{"formula": "AgCuIn₂Te₄", "sg": "I4̄, tetragonal", "xc": "r2SCAN + SOC", "remark": "The undoped crystal's own electrons and holes change the coefficient by 10 μV/K or more up to 10¹⁸ per cm³ at 600 K and up to 10¹⁹ at 900 K, and the second set's often at heavier doping and lower temperature too. Those values, of which some even have their sign reversed, hang on the gap, and on giving electrons and holes the same relaxation time. r2SCAN usually makes a gap too narrow. HSE06 gives these bands a gap of 0.75 eV", "intrinsic carrier conc. (T = 300 K) [cm⁻³]": 6.3e+15, "intrinsic carrier conc. (T = 600 K) [cm⁻³]": 3.7e+17, "intrinsic carrier conc. (T = 900 K) [cm⁻³]": 2.1e+18}
{"formula": "Mg₂Ir₅B₂As", "sg": "P4/mbm, tetragonal", "xc": "r2SCAN + SOC", "remark": "The undoped crystal's own electrons and holes change the coefficient by 10 μV/K or more up to 10²¹ per cm³ at 300 K, up to 10²¹ at 600 K and up to 10²¹ at 900 K, and the second set's often at heavier doping and lower temperature too. Those values, of which some even have their sign reversed, hang on the overlap, and on giving electrons and holes the same relaxation time. r2SCAN can close a real gap", "intrinsic carrier conc. (T = 300 K) [cm⁻³]": 2.8e+21, "intrinsic carrier conc. (T = 600 K) [cm⁻³]": 2.9e+21, "intrinsic carrier conc. (T = 900 K) [cm⁻³]": 2.9e+21}
{"formula": "stannite Cu₂ZnSiTe₄", "xc": "r2SCAN + SOC", "remark": "The undoped crystal's own electrons and holes change the coefficient by 10 μV/K or more up to 10¹⁹ per cm³ at 600 K and up to 10¹⁹ at 900 K, and the second set's often at heavier doping and lower temperature too. Those values, of which some even have their sign reversed, hang on the gap, and on giving electrons and holes the same relaxation time. r2SCAN usually makes a gap too narrow. HSE06 gives these bands a gap of 0.84 eV", "intrinsic carrier conc. (T = 300 K) [cm⁻³]": 7.4e+15, "intrinsic carrier conc. (T = 600 K) [cm⁻³]": 7.7e+17, "intrinsic carrier conc. (T = 900 K) [cm⁻³]": 5.2e+18}
{"formula": "AuSnAs", "sg": "C2, monoclinic", "xc": "r2SCAN + SOC", "remark": "The undoped crystal's own electrons and holes change the coefficient by 10 μV/K or more up to 10¹⁹ per cm³ at 300 K, up to 10²⁰ at 600 K and up to 10²⁰ at 900 K, and the second set's often at heavier doping and lower temperature too. Those values, of which some even have their sign reversed, hang on the gap, and on giving electrons and holes the same relaxation time. r2SCAN usually makes a gap too narrow. HSE06 gives these bands a gap of 0.14 eV", "intrinsic carrier conc. (T = 300 K) [cm⁻³]": 3.7e+18, "intrinsic carrier conc. (T = 600 K) [cm⁻³]": 2e+19, "intrinsic carrier conc. (T = 900 K) [cm⁻³]": 5.9e+19}
{"formula": "pyrochlore Ca₂Sb₂O₇", "xc": "HSE06 + SOC", "intrinsic carrier conc. (T = 900 K) [cm⁻³]": 2.2e+16}
{"formula": "AgCdGaTe₃", "sg": "Cm, monoclinic", "xc": "HSE06 + SOC", "intrinsic carrier conc. (T = 300 K) [cm⁻³]": 1.4e+13, "intrinsic carrier conc. (T = 600 K) [cm⁻³]": 2.2e+16, "intrinsic carrier conc. (T = 900 K) [cm⁻³]": 4.1e+17}
{"formula": "Zn4TeSe2S", "sg": "I-42m", "xc": "r2SCAN + SOC", "intrinsic carrier conc. (T = 900 K) [cm⁻³]": 3.7e+14}
{"formula": "Ag₂CdSnSe₂S₂", "sg": "Fmm2, orthorhombic", "xc": "r2SCAN + SOC", "remark": "The undoped crystal's own electrons and holes change the coefficient by 10 μV/K or more up to 10¹⁹ per cm³ at 600 K and up to 10²⁰ at 900 K, and the second set's often at heavier doping and lower temperature too. Those values, of which some even have their sign reversed, hang on the gap, and on giving electrons and holes the same relaxation time. r2SCAN usually makes a gap too narrow. HSE06 gives these bands a gap of 0.91 eV", "intrinsic carrier conc. (T = 300 K) [cm⁻³]": 6.3e+15, "intrinsic carrier conc. (T = 600 K) [cm⁻³]": 6e+17, "intrinsic carrier conc. (T = 900 K) [cm⁻³]": 3.9e+18}
{"formula": "Y3O3S", "sg": "R-3", "xc": "r2SCAN + SOC", "remark": "The undoped crystal's own electrons and holes change the coefficient by 10 μV/K or more up to 10¹⁸ per cm³ at 600 K and up to 10¹⁹ at 900 K, and the second set's often at heavier doping and lower temperature too. Those values, of which some even have their sign reversed, hang on the gap, and on giving electrons and holes the same relaxation time. r2SCAN usually makes a gap too narrow. HSE06 gives these bands a gap of 1.39 eV", "intrinsic carrier conc. (T = 600 K) [cm⁻³]": 3.7e+16, "intrinsic carrier conc. (T = 900 K) [cm⁻³]": 1.4e+18}
{"formula": "Ba₅Ti₂N₆", "sg": "P1̄, triclinic", "xc": "r2SCAN + SOC", "intrinsic carrier conc. (T = 900 K) [cm⁻³]": 5e+15}
{"formula": "K₂TiS₃", "sg": "C2/c, monoclinic", "xc": "r2SCAN + SOC", "intrinsic carrier conc. (T = 900 K) [cm⁻³]": 5e+16}
{"formula": "Sc₃SnB", "sg": "Pm3̄m, cubic", "xc": "r2SCAN + SOC", "remark": "The undoped crystal's own electrons and holes change the coefficient by 10 μV/K or more up to 10²¹ per cm³ at 300 K, up to 10²¹ at 600 K and up to 10²¹ at 900 K, and the second set's often at heavier doping and lower temperature too. Those values hang on the overlap, and on giving electrons and holes the same relaxation time. r2SCAN can close a real gap. HSE06 gives these bands no gap", "intrinsic carrier conc. (T = 300 K) [cm⁻³]": 3.1e+20, "intrinsic carrier conc. (T = 600 K) [cm⁻³]": 4.7e+20, "intrinsic carrier conc. (T = 900 K) [cm⁻³]": 6.7e+20}
{"formula": "Zr₂Ni₂InSb", "sg": "I4̄2d, tetragonal", "xc": "HSE06 + SOC", "intrinsic carrier conc. (T = 300 K) [cm⁻³]": 7.8e+14, "intrinsic carrier conc. (T = 600 K) [cm⁻³]": 7.4e+17, "intrinsic carrier conc. (T = 900 K) [cm⁻³]": 9.6e+18}
{"formula": "Bi₃In₃S₈", "sg": "R3̄m, rhombohedral", "xc": "r2SCAN + SOC", "remark": "The undoped crystal's own electrons and holes change the coefficient by 10 μV/K or more up to 10²¹ per cm³ at 300 K, up to 10²¹ at 600 K and up to 10²¹ at 900 K, and the second set's often at heavier doping and lower temperature too. Those values, of which some even have their sign reversed, hang on the overlap, and on giving electrons and holes the same relaxation time. r2SCAN can close a real gap. HSE06 gives these bands no gap", "intrinsic carrier conc. (T = 300 K) [cm⁻³]": 2.2e+21, "intrinsic carrier conc. (T = 600 K) [cm⁻³]": 2.2e+21, "intrinsic carrier conc. (T = 900 K) [cm⁻³]": 2.3e+21}
{"formula": "LaMgCuP₂", "sg": "P3m1, trigonal", "xc": "HSE06 + SOC", "intrinsic carrier conc. (T = 600 K) [cm⁻³]": 4e+15, "intrinsic carrier conc. (T = 900 K) [cm⁻³]": 2.4e+17}
{"formula": "Rh₃InPbS₂", "sg": "R3̄m, rhombohedral", "xc": "HSE06 + SOC", "intrinsic carrier conc. (T = 300 K) [cm⁻³]": 5.1e+20, "intrinsic carrier conc. (T = 600 K) [cm⁻³]": 5.6e+20, "intrinsic carrier conc. (T = 900 K) [cm⁻³]": 6.3e+20}
{"formula": "HgGeTe", "sg": "P3m1, trigonal", "xc": "HSE06 + SOC", "intrinsic carrier conc. (T = 300 K) [cm⁻³]": 1.4e+21, "intrinsic carrier conc. (T = 600 K) [cm⁻³]": 1.4e+21, "intrinsic carrier conc. (T = 900 K) [cm⁻³]": 1.5e+21}
{"formula": "MgCd2ZnO4", "sg": "Imma", "xc": "r2SCAN + SOC", "remark": "The undoped crystal's own electrons and holes change the coefficient by 10 μV/K or more up to 10¹⁸ per cm³ at 900 K, and the second set's often at heavier doping and lower temperature too. Those values hang on the gap, and on giving electrons and holes the same relaxation time. r2SCAN usually makes a gap too narrow. HSE06 gives these bands a gap of 1.92 eV", "intrinsic carrier conc. (T = 600 K) [cm⁻³]": 4.5e+15, "intrinsic carrier conc. (T = 900 K) [cm⁻³]": 2.2e+17}
{"formula": "MgRuSn4", "sg": "I4/mcm", "xc": "HSE06 + SOC", "intrinsic carrier conc. (T = 300 K) [cm⁻³]": 5e+20, "intrinsic carrier conc. (T = 600 K) [cm⁻³]": 5.6e+20, "intrinsic carrier conc. (T = 900 K) [cm⁻³]": 6.4e+20}
{"formula": "ordered Hg₀.₅Zn₀.₅Te", "sg": "P4̄m2, tetragonal", "xc": "HSE06 + SOC", "intrinsic carrier conc. (T = 600 K) [cm⁻³]": 7.1e+15, "intrinsic carrier conc. (T = 900 K) [cm⁻³]": 1.4e+17}
{"formula": "AgZn₂GaSe₄", "sg": "Pm, monoclinic", "xc": "HSE06 + SOC", "intrinsic carrier conc. (T = 300 K) [cm⁻³]": 1.4e+14, "intrinsic carrier conc. (T = 600 K) [cm⁻³]": 8.1e+16, "intrinsic carrier conc. (T = 900 K) [cm⁻³]": 9.5e+17}
{"formula": "BaLaCuTeSe₂", "sg": "Cmcm, orthorhombic", "xc": "HSE06 + SOC", "intrinsic carrier conc. (T = 900 K) [cm⁻³]": 3.8e+15}
{"formula": "Zn₄InGaO₇", "sg": "P6₃/mmc, hexagonal", "xc": "r2SCAN + SOC", "intrinsic carrier conc. (T = 900 K) [cm⁻³]": 6.9e+15}
{"formula": "La₃Ge₃Cl₂", "sg": "C2/m, monoclinic", "xc": "r2SCAN + SOC", "remark": "The undoped crystal's own electrons and holes change the coefficient by 10 μV/K or more up to 10²¹ per cm³ at 300 K, up to 10²¹ at 600 K and up to 10²¹ at 900 K, and the second set's often at heavier doping and lower temperature too. Those values, of which some even have their sign reversed, hang on the overlap, and on giving electrons and holes the same relaxation time. r2SCAN can close a real gap. HSE06 gives these bands no gap", "intrinsic carrier conc. (T = 300 K) [cm⁻³]": 2.5e+21, "intrinsic carrier conc. (T = 600 K) [cm⁻³]": 2.5e+21, "intrinsic carrier conc. (T = 900 K) [cm⁻³]": 2.5e+21}
{"formula": "Pd₃PtS₄", "sg": "P4₂/m, tetragonal", "xc": "r2SCAN + SOC", "remark": "The undoped crystal's own electrons and holes change the coefficient by 10 μV/K or more up to 10¹⁹ per cm³ at 300 K, up to 10²⁰ at 600 K and up to 10²⁰ at 900 K, and the second set's often at heavier doping and lower temperature too. Those values, of which some even have their sign reversed, hang on the gap, and on giving electrons and holes the same relaxation time. r2SCAN usually makes a gap too narrow. HSE06 gives these bands a gap of 0.76 eV", "intrinsic carrier conc. (T = 300 K) [cm⁻³]": 6.5e+18, "intrinsic carrier conc. (T = 600 K) [cm⁻³]": 3.8e+19, "intrinsic carrier conc. (T = 900 K) [cm⁻³]": 9.4e+19}
{"formula": "BiAuSeS", "sg": "R3m, rhombohedral", "xc": "r2SCAN + SOC", "remark": "The undoped crystal's own electrons and holes change the coefficient by 10 μV/K or more up to 10¹⁹ per cm³ at 600 K and up to 10²⁰ at 900 K, and the second set's often at heavier doping and lower temperature too. Those values, of which some even have their sign reversed, hang on the gap, and on giving electrons and holes the same relaxation time. r2SCAN usually makes a gap too narrow. HSE06 gives these bands a gap of 0.71 eV", "intrinsic carrier conc. (T = 300 K) [cm⁻³]": 1.4e+16, "intrinsic carrier conc. (T = 600 K) [cm⁻³]": 1.9e+18, "intrinsic carrier conc. (T = 900 K) [cm⁻³]": 1.3e+19}
{"formula": "Ag2TeS", "sg": "Cmc21", "xc": "r2SCAN + SOC", "remark": "The undoped crystal's own electrons and holes change the coefficient by 10 μV/K or more up to 10²⁰ per cm³ at 300 K, up to 10²⁰ at 600 K and up to 10²¹ at 900 K, and the second set's often at heavier doping and lower temperature too. Those values, of which some even have their sign reversed, hang on the overlap, and on giving electrons and holes the same relaxation time. r2SCAN can close a real gap. HSE06 gives these bands no gap", "intrinsic carrier conc. (T = 300 K) [cm⁻³]": 3e+20, "intrinsic carrier conc. (T = 600 K) [cm⁻³]": 3.3e+20, "intrinsic carrier conc. (T = 900 K) [cm⁻³]": 3.7e+20}
{"formula": "defect zinc-blende Si₃P₄", "xc": "r2SCAN + SOC", "remark": "The undoped crystal's own electrons and holes change the coefficient by 10 μV/K or more up to 10¹⁸ per cm³ at 600 K and up to 10¹⁹ at 900 K, and the second set's often at heavier doping and lower temperature too. Those values hang on the gap, and on giving electrons and holes the same relaxation time. r2SCAN usually makes a gap too narrow. HSE06 gives these bands a gap of 1.02 eV", "intrinsic carrier conc. (T = 300 K) [cm⁻³]": 2.3e+14, "intrinsic carrier conc. (T = 600 K) [cm⁻³]": 3.3e+17, "intrinsic carrier conc. (T = 900 K) [cm⁻³]": 5.1e+18}
{"formula": "YAgTe₂", "sg": "P4̄2₁m, tetragonal", "xc": "r2SCAN + SOC", "remark": "The undoped crystal's own electrons and holes change the coefficient by 10 μV/K or more up to 10¹⁸ per cm³ at 900 K, and the second set's often at heavier doping and lower temperature too. Those values hang on the gap, and on giving electrons and holes the same relaxation time. r2SCAN usually makes a gap too narrow. HSE06 gives these bands a gap of 1.38 eV", "intrinsic carrier conc. (T = 600 K) [cm⁻³]": 1.6e+15, "intrinsic carrier conc. (T = 900 K) [cm⁻³]": 1.2e+17}
{"formula": "TiBe", "sg": "Pm3̄m, cubic", "xc": "HSE06 + SOC", "intrinsic carrier conc. (T = 300 K) [cm⁻³]": 8.2e+20, "intrinsic carrier conc. (T = 600 K) [cm⁻³]": 9.2e+20, "intrinsic carrier conc. (T = 900 K) [cm⁻³]": 1.1e+21}
{"formula": "HgCd₂Se₃", "sg": "Cc, monoclinic", "xc": "r2SCAN + SOC", "remark": "The undoped crystal's own electrons and holes change the coefficient by 10 μV/K or more up to 10¹⁸ per cm³ at 600 K and up to 10¹⁹ at 900 K, and the second set's often at heavier doping and lower temperature too. Those values, of which some even have their sign reversed, hang on the gap, and on giving electrons and holes the same relaxation time. r2SCAN usually makes a gap too narrow. HSE06 gives these bands a gap of 0.81 eV", "intrinsic carrier conc. (T = 300 K) [cm⁻³]": 2e+15, "intrinsic carrier conc. (T = 600 K) [cm⁻³]": 2.4e+17, "intrinsic carrier conc. (T = 900 K) [cm⁻³]": 1.6e+18}
{"formula": "Na3Bi", "sg": "Fm-3m", "xc": "r2SCAN + SOC", "remark": "The undoped crystal's own electrons and holes change the coefficient by 10 μV/K or more up to 10¹⁹ per cm³ at 300 K, up to 10²⁰ at 600 K and up to 10²⁰ at 900 K, and the second set's often at heavier doping and lower temperature too. Those values, of which some even have their sign reversed, hang on the gap, and on giving electrons and holes the same relaxation time. r2SCAN can close a real gap. HSE06 gives these bands no gap", "intrinsic carrier conc. (T = 300 K) [cm⁻³]": 1.2e+18, "intrinsic carrier conc. (T = 600 K) [cm⁻³]": 4.8e+18, "intrinsic carrier conc. (T = 900 K) [cm⁻³]": 1.3e+19}